Computed values

ZrIrAs (P31m) / r2SCAN / a-axis lattice constant 6.604 angstrom / cell parameter along the c axis 3.982 angstrom